Calculated properties

Q: What does r2SCAN+rVV10 give for HfGeS (space group No. 129)?
A: The total magnetic moment is 0.00 μB per formula unit.

Task: estimate the r²SCAN result for Cr2Rh2C (space group No. 166).
Answer: net moment 0.00 μB/formula unit

Q: What does r2SCAN+rVV10 give for CsFeSbAs (space group No. 139)?
A: The net moment is 0.00 μB/formula unit.

Task: estimate the r2SCAN0 result for anatase-type zirconium oxide.
Answer: magnetic moment 0.00 μB/formula unit

Task: estimate the HSE06 result for jacobsite (manganous ferrite).
Answer: total magnetic moment 5.00 μB per formula unit

Q: What does r2SCAN+U give for YCrSbO6 (space group No. 163)?
A: The magnetic moment per formula unit is 2.00 μB.

Q: What does r2SCAN+rVV10 give for Cs4CdGe3Cl12 (space group No. 160)?
A: The net magnetisation per formula unit is 0.00 μ_B.

Task: estimate the r²SCAN result for rock-salt CsF (space group Fm-3m).
Answer: magnetic moment 0.00 μB/formula unit

Task: estimate the r²SCAN result for Mn2GaO6 (space group No. 136).
Answer: total spin moment per formula unit 0.00 μB

Q: What does GGA-PBE give for VSn2NbTe8 (space group No. 10) (remark: another spin order may be lower)?
A: The total magnetic moment per formula unit is 1.93 μB.

Q: What does HSEsol give for CuAu-ordered GaAlAs2 (space group P-4m2)?
A: The net moment is 0.00 μB/formula unit.

Task: estimate the r2SCAN+rVV10 result for Th2AgZnSi2 (space group No. 187).
Answer: total spin moment 0.00 μB per formula unit

Q: What does r²SCAN give for Nb2HTe4 (space group No. 160)?
A: The magnetic moment is 0.98 μB per formula unit.

Q: What does LDA (VWN) give for TiVTe4 (space group P2/m)?
A: The total magnetic moment is 0.89 μB/formula unit.

Q: What does r2SCAN+rVV10 give for Mg3O2(TeO3) (space group Cmc21)?
A: The total spin moment is 0.00 μB per formula unit.

Task: estimate the r2SCAN+rVV10 result for Cd3BeTe4 (space group R3m).
Answer: magnetic moment 0.00 μB per formula unit